Computed values

| Compound | Space group | Method | Result |
|---|---|---|---|
| Ni3O4 | Fd-3m | PBE | formation energy -0.81 eV/atom |
| AlB5N6 | P-62m | PBE+D3(BJ) | volume 9.5 Å³/atom |
| magnesium diiodide | P-3m1 | r2SCAN+rVV10 | exfoliation energy 10.0 meV/Å² |
| 3R-copper(I) aluminate | - | vdW-DF-cx | net magnetic moment 0.00 μB/atom |